Computed values

alpha-zirconium (Zr) [P6₃/mmc], at 1.5 GPa / PET-OMAD-S (machine-learned potential) / lowest optical phonon at the zone centre (negative if imaginary): 63.67 cm⁻¹ / mean linear thermal expansion coefficient at 300 K: 5.715 10⁻⁶/K / mean Grüneisen parameter at 300 K: 0.868 / heat capacity at constant pressure at 300 K: 24.21 J/(mol K) / entropy at 298.15 K: 38.94 J/(mol K); vs lab value: Zr (P63/mmc) at ambient pressure: Grüneisen parameter 0.771; Zr (hcp, P63/mmc) at ambient pressure: linear thermal expansion coefficient 5.78 10⁻⁶/K, heat capacity 25.6 J/(mol K) (293 K), standard entropy 38.9 J/(mol K) (298 K)